{"formula": "B₁₂O₁₃Si₄", "sg": "P3̄m1", "xc": "DFT (r2SCAN)", "net moment [μB/formula unit]": 0.00}
{"formula": "O₁₈Pb₂Se₅V₃", "sg": "Pnma", "xc": "r2SCAN+rVV10", "remark": "in its own antiferromagnetic order", "net moment per formula unit [μB]": 0.00}
{"formula": "NiV", "sg": "Pm3̄m", "xc": "DFT (r2SCAN)", "remark": "another spin order may be lower", "magnetic moment [μB/formula unit]": 2.45}
{"formula": "PSb₃Se₆", "sg": "P2₁/m", "xc": "HSE06+D3", "magnetic moment [μB/formula unit]": 0.00}
{"formula": "Rh4SnSb3", "sg": "Pm", "xc": "r2SCAN+rVV10", "net moment per formula unit [μB]": 0.00}
{"formula": "As₄CdGeIn₂", "sg": "I4̄2m", "xc": "DFT (r2SCAN)", "net moment [μB/formula unit]": 0.00}
{"formula": "AsK₃S₄", "sg": "R3c", "xc": "DFT (r2SCAN)", "magnetic moment per formula unit [μB]": 0.00}
{"formula": "Fe₂Ge₂Y", "sg": "I4/mmm", "xc": "LDA (VWN)", "net moment per formula unit [μB]": 0.70}
{"formula": "Ba₂NaO₆Pu", "sg": "P2₁/c", "xc": "DFT (r2SCAN)", "remark": "the magnetic order is undecided", "total spin moment [μB/formula unit]": 0.00}
{"formula": "SiTi₃", "sg": "Fm3̄m", "xc": "DFT (PBEsol)", "remark": "another spin order may be lower", "net magnetic moment [μB/formula unit]": 1.42}
{"formula": "IrSbSc", "sg": "F4̄3m", "xc": "DFT (r2SCAN)", "net moment per formula unit [μB]": 0.00}
{"formula": "BPtTa", "sg": "Cmcm", "xc": "DFT (PBE)", "magnetic moment [μB per formula unit]": 0.00}